Simulation summary

r2SCAN with HSE06 band edges gives Cr on Mg's site in Mg4CdS5 in I-4m2 (site 4e at 0 0 0.4) a full width at half maximum of the emission band at 300 K for electron capture at charge +1 of 0.43 eV.
r2SCAN+rVV10 predicts that cadmium hydrazinium sulfate in P1̄, #2 has a S 3p electron count per atom (filled states) of 1.2, an occupied S 3p band center relative to the valence band maximum of -5.99 eV, an O 2p electron count per atom (filled states) of 4.9 and an occupied O 2p band center relative to the valence band maximum of -2.79 eV.
r2SCAN+U predicts that Zn₃Fe₈GaO₁₆ (zinc iron gallium oxide) in Pm, #6 has a Zn 3d electron count per atom (filled states) of 9.9, an occupied Zn 3d band center relative to the valence band maximum of -6.28 eV, a Fe 3d electron count per atom (filled states) of 5.7, an occupied Fe 3d band center relative to the valence band maximum of -7.02 eV, a Ga 4s electron count per atom (filled states) of 0.5 and an occupied Ga 4s band center relative to the valence band maximum of -7.92 eV.
r2SCAN+rVV10 gives Fr₄HgBi₂ intermetallic in R3̄m, #166 an E above hull of 0.0 meV/atom, a crystallographic density Dx of 6.21 g cm⁻³ and a ΔEf with SOC of -0.499 eV/atom.